{"formula": "MgV2Mo2S8", "sg": "Imm2, #44", "xc": "r2SCAN", "depth of absorption at 30.4 nm by TDDFT [nm]": 50.3, "depth of absorption at 58.4 nm by TDDFT [nm]": 10.7, "reflectance at 30.4 nm by TDDFT [%]": 0.10, "reflectance at 58.4 nm by TDDFT [%]": 20.9}
{"formula": "2H-silicon carbide", "xc": "r2SCAN", "depth of absorption at 30.4 nm by TDDFT [nm]": 50.5, "depth of absorption at 58.4 nm by TDDFT [nm]": 10.1, "reflectance at 30.4 nm by TDDFT [%]": 0.78, "reflectance at 58.4 nm by TDDFT [%]": 40.9}